Calculated properties

r²SCAN predicts that omega-iron has a saturation magnetization of 2.67 T and an electron spin polarisation at ε_F of -59 %. As measured, Fe (phase not stated) has a saturation magnetisation of 2.193 T (4 K). r2SCAN+U gives CuFeRhO4 in C2221 a saturation magnetization of 0.63 T. r²SCAN gives GaSc4SiO in Cmcm a saturation magnetization of 0.086 T and an electron spin polarisation at ε_F of 72 %. r2SCAN+U predicts that ScCeRbCl6 in C2/c has a saturation magnetization of 0.076 T. r2SCAN+U+rVV10 predicts that K3Mn2Br8 in R-3m has a saturation magnetization of 0.24 T and an electron spin polarisation at ε_F of 100 %. r2SCAN+rVV10 predicts that Cu2NaRb2Br6 in C2/m has a saturation magnetization of 0.034 T and an electron spin polarisation at ε_F of -100 %. r2SCAN+rVV10 gives Au2ReCl8 in P-1 a saturation magnetization of 0.060 T and an electron spin polarisation at ε_F of 7 %. r2SCAN+U gives NpRb3O4 in P2/c a saturation magnetization of 0.15 T. r²SCAN gives GaY4S2 in Cmcm a saturation magnetization of 0.015 T and an electron spin polarisation at ε_F of 3 %. r2SCAN+rVV10 predicts that C15H15CuN2O6P in P-1 has a saturation magnetization of 0.031 T.